Task: estimate the r²SCAN+rVV10 result for K3Mn2S4 (space group #15).
Answer: principal EFG component V_zz at the Mn site 3.98 ×10²¹ V/m², EFG asymmetry (Mn) 0.34, magnitude of e²qQ/h at the Mn site 31.7 MHz and highest pure quadrupole resonance frequency of manganese 9.31 MHz